Computed values

| formula | space group | case | method | remark | result | lab value |
|---|---|---|---|---|---|---|
| MnSn2F6 | #15 | - | r2SCAN+U | - | nearest neighbours (Sn–F) 2.03 Å; nearest neighbours (Mn–F) 2.05 Å | - |
| Cd4SSeTe2 | #160 | -0.5% (0001) biaxial strain | PET-MAD-S 1.6 (machine-learned potential) | - | lowest optical phonon at the zone centre (negative if imaginary) 25.45 cm⁻¹ | - |
| Cu3O2F2 | #14 | - | r2SCAN | - | rms displacement at 298 K (Cu, a) 0.089 Å; rms displacement at 298 K (Cu, b) 0.092 Å; rms displacement at 298 K (Cu, c) 0.084 Å; rms displacement at 298 K (O, a) 0.083 Å; rms displacement at 298 K (O, b) 0.087 Å; rms displacement at 298 K (O, c) 0.086 Å | - |
| Ag2SeS | #8 | - | r2SCAN | - | states at the Fermi level per eV per atom of its element (Ag 4d) 0.14; states at the Fermi level per eV per atom of its element (Se 4p) 0.48; states at the Fermi level per eV per atom of its element (S 3p) 0.37 | - |
| Ga4Al2N5Sb | P3m1 | - | r2SCAN | - | lowest optical phonon at the zone centre (negative if imaginary) 25.56 cm⁻¹ | - |
| Pd2Pt3Hg2Bi4 | #166 | - | r2SCAN | - | net magnetic moment 0.00 μB per atom | - |
| gold triiodide (AuI3) | #14 | neutral V_I | r2SCAN+rVV10 | - | change of the net moment by a vacancy 1 μB | - |
| Sc2MgHfAs4 | #10 | - | r2SCAN | - | elastic constant (C11) 170 GPa; elastic constant (C12) 48.0 GPa; elastic constant (C13) 59.7 GPa; elastic constant (C22) 169 GPa; elastic constant (C23) 59.4 GPa; elastic constant (C33) 154 GPa | - |
| silicon monoselenide (SiSe) | #36 | - | HSE06 + SOC | - | undoped Seebeck coefficient (a, 600 K) -694 μV/K; undoped Seebeck coefficient (a, 900 K) -459 μV/K; undoped Seebeck coefficient (b, 600 K) 676 μV/K; undoped Seebeck coefficient (b, 900 K) 522 μV/K; undoped Seebeck coefficient (c, 600 K) -324 μV/K; undoped Seebeck coefficient (c, 900 K) -225 μV/K | - |
| Pb2LaSbO6 | #148 | - | r2SCAN | - | formation energy -2.00 eV per atom | - |
| Y3NiIn2Ga3(10-10) slab | #189 | film thickness 12.3 Å | r2SCAN | - | density of states within about 0.2 eV of the Fermi level 0.516 states/eV per atom | - |
| Li2Cu2US4 | #12 | - | r2SCAN | - | electron density of states mass 6.5 m_e; effective density of conduction states at 300 K 4.2e+20 per cm³; distance to the next conduction band of its spin 0.09 eV; hole mass 1.4 m_e; hole density of states mass 3.8 m_e; effective density of valence states at 300 K 1.9e+20 per cm³ | - |
| BaCa2Zn | Immm | - | r2SCAN | - | energy above hull 43 meV/atom; cohesive energy 2.00 eV/atom; density 3.06 g/cm³ | - |
| K2(N3)I | #127 | - | r2SCAN | - | formation energy -0.69 eV per atom | - |
| film of indium(101) on lanthanum oxychloride (001) (matlockite structure) | - | - | r2SCAN+rVV10 | this method failed a lab check: a work of adhesion's change between two substrates | work of separation 0.29 J/m²; work of adhesion (at most twice the metal's surface energy) 0.29 J/m²; contact angle 116 degrees | - |
| CoInTiSe3 | P21/m | - | r2SCAN | - | elastic constant (C44) 23.7 GPa; elastic constant (C55) 21.4 GPa; elastic constant (C66) 14.3 GPa; elastic constant (C15) 7.3 GPa; elastic constant (C25) -0.3 GPa; elastic constant (C35) 21.2 GPa | - |
| Na2IrH7 | C2/c | - | r2SCAN+rVV10 | - | energy above hull 57 meV/atom; cohesive energy 2.92 eV/atom; density 3.82 g/cm³; formation energy with spin-orbit coupling -0.300 eV/atom | - |
| NbRuSi | P-62m | - | r2SCAN with the coupling to phonons | - | Sommerfeld coefficient γ in r2SCAN 13.69 mJ/(mol K²) | - |
| Sc3CSe2 | C2/m | - | r2SCAN | - | mean Bader charge (Sc) 1.69 e; mean Bader charge (C) -2.27 e; mean Bader charge (Se) -1.40 e | - |
| Sr3In4Pb | #63 | electron transport | r2SCAN + SOC | The undoped crystal's own electrons and holes change the coefficient by 10 μV/K or more up to 10²¹ per cm³ at 300 K, up to 10²¹ at 600 K and up to 10²¹ at 900 K, and the second set's often at heavier doping and lower temperature too. Those values, of which some even have their sign reversed, hang on the overlap, and on giving electrons and holes the same relaxation time. r2SCAN can close a real gap. HSE06 gives these bands no gap | highest power factor over relaxation time (300 K) 0.97 ×10¹⁰ W/(m K² s); highest power factor over relaxation time (600 K) 2.2 ×10¹⁰ W/(m K² s); highest power factor over relaxation time (900 K) 2.1 ×10¹⁰ W/(m K² s) | - |
| Zr3AlO | #63 | - | the RPA on the bulk modulus (on r2SCAN's orbitals) | - | bulk modulus by the RPA 147 GPa | - |
| NaSrAs | #189 | - | HSE06 | - | calculated least direct gap 1.61 eV; calculated band gap with spin-orbit coupling 1.57 eV | - |
| InGaS3 | P31c | (0001) surface | r2SCAN+rVV10 | may be polar | surface energy 0.18 J/m² | - |
| CsAuS | #63 | - | r2SCAN+rVV10 | - | calculated least direct gap 2.30 eV; calculated band gap with spin-orbit coupling 1.97 eV | - |
| TiMnH(1 1 2) slab | #51 | - | r2SCAN | - | work function 3.75 eV | - |
| chromium niobate (CrNbO4) | #13 | - | PBEsol+U | - | static dielectric constant 25.4 | CrNbO4 (P42/mnm): static permittivity = 22 (ceramic, at 4 GHz) |
| Ca3Fe2O5Cl2 | #139 | - | r2SCAN+U+rVV10 | - | net magnetic moment 0.00 μB per atom | - |
| TiWSi | #62 | neutral Si_W, 24-atom simulation cell, with respect to the elemental phases | PBEsol | - | formation energy 0.84 eV | - |
| Hf2WS3Te3 | #156 | - | rVV10 | - | lowest optical phonon at the zone centre (negative if imaginary) 18.63 cm⁻¹ | - |
| Pt2Te | #194 | - | HISS | - | volume 19.1 Å³ per atom | - |
| silicon(111) [Fd-3m] on tellurium dioxide (110) [P41212] | - | - | r2SCAN+rVV10 with HSE06 band edges | - | valence offset (film less substrate) 2.20 eV; conduction offset (film less substrate) -0.81 eV | - |
| La4O4Se2S | Amm2 | - | r2SCAN | - | nearest neighbours (La–O) 2.35 Å; nearest neighbours (Se–Se) 2.48 Å; nearest neighbours (Se–S) 3.08 Å | - |